Computed values

ZrAmCrEuO6 in F-43m by r²SCAN+U => unit cell volume 507.2 Å³, number of formula units Z 4
Sn2MnZr6 in P-62m by PET-OMat-S (machine-learned potential) => cell volume (9 atoms) 194.1 Å³
Rh3Cr in Pm-3m by PBEsol => unit cell volume 52.26 Å³, number of formula units Z 1
chalcopyrite MgSiP2 by PBEsol => cell volume (Z = 4) 331.4 Å³
Sc2CuTe2F4 in C2/m by r²SCAN+rVV10 => cell volume 2899 Å³, number of formula units Z 16
K2ReF6 in P-3m1 by r²SCAN+rVV10 => unit cell volume (9 atoms) 129.8 Å³
Sc6S5 in C2/m by SCAN+rVV10 => conventional cell volume 408.3 Å³, number of formula units Z 2
NbTaTi4Cr2N8 in C2/m by PBEsol => volume of the unit cell (32 atoms) 300.8 Å³
RbTe2O6 in C2/m by r²SCAN => unit cell volume 1063 Å³, number of atoms in the cell 72
CsBiS2 in R-3m by PBE => unit cell volume (hexagonal axes, 12 atoms) 375.6 Å³, volume per atom 31.30 Å³
orthorhombic MgGeN2 in Pna21 by PBEsol+D3 => unit cell volume 190.1 Å³, number of formula units Z 4
PbBiAu4 in F-43m by SevenNet-0 (machine-learned potential) => cell volume 533.9 Å³, number of atoms in the cell 24, volume per atom 22.25 Å³
Ir6Sc2C in Fm-3m by r²SCAN+rVV10 => cell volume 504.7 Å³, number of atoms in the cell 36
HgMg5S4Se2 in P3m1 by r²SCAN => unit cell volume 291.8 Å³, number of atoms in the cell 12
Ag2BaGeS4 in I-42m by r²SCAN => unit-cell volume 379.4 Å³, number of formula units Z 2
CdCu2SiO4 in P-3m1 by PBE => unit cell volume (8 atoms) 99.27 Å³, volume per atom 12.41 Å³
Cs2OsO5 in Fmm2 by r²SCAN => cell volume V (Z = 4) 774.4 Å³, volume per atom 24.20 Å³
GaV2Ti in Cmcm by PBEsol => volume of the unit cell 230.1 Å³, number of atoms in the cell 16
NbTaSe8 in P422 by PET-OMAD-S (machine-learned potential) => cell volume 219.6 Å³, number of formula units Z 1, volume per atom 21.96 Å³
Mg2GeO4 in C2/m by r²SCAN => cell volume (Z = 2) 155.5 Å³, volume per atom 11.11 Å³
Sc2N in P-3m1 by r²SCAN => conventional cell volume (Z = 1) 48.59 Å³, volume per atom 16.20 Å³
ZnIrHfY in F-43m by HSE06 => cell volume V 308.7 Å³, number of formula units Z 4, volume per atom 19.30 Å³
CdCN2 in R-3m by PBEsol => unit cell volume (hexagonal axes) 157.3 Å³, number of formula units Z 3, volume per atom 13.11 Å³
AuInO in P4/mmm by PBE (remark: doubtful: it relaxed to a cell whose proportions differ from the given one's by over 8%) => volume of the conventional unit cell (3 atoms) 55.28 Å³